Calculated properties

When holes in YRh3Si2 (P6/mmm) is calculated with r2SCAN + SOC (remark: The undoped crystal's own electrons and holes change the coefficient by 10 μV/K or more up to 10²¹ per cm³ at 300 K, up to 10²¹ at 600 K and up to 10²¹ at 900 K, and the second set's often at heavier doping and lower temperature too. Those values, of which some even have their sign reversed, hang on the overlap, and on giving electrons and holes the same relaxation time. HSE06 gives these bands no gap), the thermoelectric power (TEP) at 900 K with doping of 1e+18 per cubic centimetre is -7 uV/K, the thermoelectric power (TEP) at 900 K with doping of 1e+19 per cubic centimetre is -7 uV/K, the thermoelectric power (TEP) at 900 K with doping of 1e+20 per cubic centimetre is -7 uV/K and the thermoelectric power (TEP) at 900 K with doping of 1e+21 per cubic centimetre is -4 uV/K.

When Cu1 La2 Pt4 Si3(100) surface (P-4m2) (LaPt2CuSi termination above LaPt2Si2) is calculated with r²SCAN, the vacuum work function is 3.70 eV.

When sulfur-site chlorine in P2 S6 Te1 (R3) (9b lattice site, (x, y, z) = (-0.01, 0.31, 0.97), growth limit where this defect forms most easily) is calculated with r2SCAN+rVV10 with HSE06 band edges, the E_form (EF at midgap) is 0.90 eV.

We ran r2SCAN+rVV10 with HSE06 band edges on a film of V3Sb(111) [Pm-3n] on HfO2(111) [Fm-3m] (remark: this method failed a lab check: a barrier's change between two metals on one substrate) and found that its n-type barrier height is 1.32 eV and its p-type barrier height is 4.11 eV.

When Ge3 Si3 V1 W2(110) surface (I4mm) (6.8 Å slab) is calculated with GAM, the vacuum work function is 4.12 eV.

When the (100) surface of La4O (Pm-3m) is calculated with r2SCAN+rVV10, the surface energy is 0.82 J/m2.

We ran r2SCAN+rVV10 shifted to the HSE06 gap on C10H40Mn2N10S6Sn2 (P-1) and found that its long-wavelength refractive index is 1.79, its high-frequency dielectric constant ε∞ is 3.19, its optical constant n at 589 nm is 1.83, its static electronic birefringence is 0.077, its Δn at 589 nm is 0.093 and its Abbe number is 24.

When In6 S1 Se2 Te3 (P1) is calculated with r2SCAN+D3(BJ), the atomic volume is 29.7 Å3/atom.

When B1 rubidium hydride is calculated with r2SCAN+rVV10 (remark: without LO-TO splitting), the top zone-centre optical mode is 469 cm^-1.

We ran r²SCAN on Pt2CuGe (Cmcm) and found that its Re εr at 633 nm wavelength is -5.9 and its ε″(633 nm) is 17.

We ran r2SCAN+rVV10 with HSE06 band edges on Ge on As's site in Sr3SnAs4 (Pnma) (site 8d at 0.13 0.53 0.96) and found that its no-phonon line energy for electron trapping by the defect in charge state 0 is 0.86 eV, its structural relaxation energy after a defect of charge 0 captures an electron is 0.21 eV, its average vibrational quantum for electron capture by a centre of charge 0 is 18 meV, its lower bound on the Huang–Rhys factor S for electron capture in charge state 0 is 11.5, its configuration-coordinate crossing-point barrier for electron capture by the 0 charge state is 0.50 eV and its vertical emission energy for radiative electron capture by the 0 state is 0.65 eV.

When Br1 Cu1 I1 O2 Sr2 (I4mm) is calculated with HSE, the calculated smallest direct band-gap energy Eg,dir is 2.50 eV and the calculated energy gap including spin-orbit interaction is 2.50 eV.

When K4(CO3)2·3H2O (C2/c) is calculated with r2SCAN+rVV10, the distance to the convex hull is 0.0 meV per atom, the cohesive energy of the solid is 4.39 eV/atom and the D_calc is 2.28 g/cm³. Measurements on it find a density of 2.13 g/cm³ (monoclinic).

We ran r²SCAN on PdSe (palladium monoselenide) (P63/mmc) and found that its CIELAB lightness is 90, its a* is -5, its CIELAB b* (+ yellow, − blue) is 16 and its CIE 1976 a,b chroma is 17.

When Ir1 O6 Pt1 Sr1 (P312) (T/K = 600) is calculated with r²SCAN, the median heat-carrier speed in the least thermally conductive direction is 1.3 km s⁻¹ and the median relaxation time of heat-carrying phonons along the lowest-κ direction is 7.3 ps.

When 193Ir Mössbauer spectroscopy of Ir1 Sc1 Sn2 (Cmcm) is calculated with r²SCAN, the Ir Mössbauer isomer shift with respect to iridium metal is -0.12 mm/s.

We ran r²SCAN on Ga2 Hf1 Mo1 (Pnma) and found that its Re εr at 633 nm wavelength is 6.7 and its ε″(633 nm) is 20.

We ran r²SCAN on Gd2O2Se (P-3m1) and found that its lattice vibrational free energy at 50 K is 44 meV per atom, its lattice vibrational free energy at 100 K is 41 meV per atom, its lattice vibrational free energy at 200 K is 27 meV per atom, its lattice vibrational free energy at 298 K is 3 meV per atom, its lattice vibrational free energy at 600 K is -111 meV per atom and its lattice vibrational free energy at 1000 K is -321 meV per atom.

We ran SevenNet-0 (machine-learned potential) on tetragonal PbTiO3 (P4mm) (-1.2% uniaxial strain along [100]) and found that its strain energy per atom is 0.676 meV per atom and its tension-positive uniaxial stress is -1.246 GPa.

When Ca2MgCo2 (Immm) is calculated with PET-OMat-S (machine-learned potential), the atomic volume is 20.8 Å3/atom.

When gallium-site cadmium in C1 Ga1 Zr2 (R-3m) (doped with 25% cadmium) is calculated with r²SCAN, the cell length a is 3.334 Å, the unit cell dimension c is 21.46 Å, the avg. dopant–NN distance (12 neighbors) is 3.175 Å and the relative change in mean atomic volume is 2.141 %.

When C5H8N4O2 (Pca21) is calculated with r2SCAN+rVV10, the electron DOS effective mass is 16 m_0, the effective density of states in the conduction band at room temperature is 1.6e+21 cm^-3, the energy distance from the lowest conduction band to the next is 0.00 eV, the effective mass of a hole (m*h) is 25 m_0, the hole density-of-states effective mass is 12 m_0 and the valence-band effective DOS at room temperature is 1.1e+21 cm^-3.

We ran r²SCAN on Co8 Mg3 Zr1 (P3m1) and found that its magnetic moment is 1.00 Bohr magnetons per atom.

We ran HSE on ordered Sr2Ge0.5Si0.5B2O7 (P-4) and found that its calculated smallest direct band-gap energy Eg,dir is 6.50 eV.